- Rb3CuTe2 (R-3c): r2SCAN+rVV10 electron effective mass m* 0.34 m_0
- NH4PO2F2 (Pnma): r2SCAN+rVV10 principal EFG component V_zz at the O site 7.84 ×10²¹ V/m², asymmetry parameter of the electric field gradient at O 0.26, magnitude of the O quadrupole coupling constant 4.85 MHz, highest-frequency O NQR line 1.44 MHz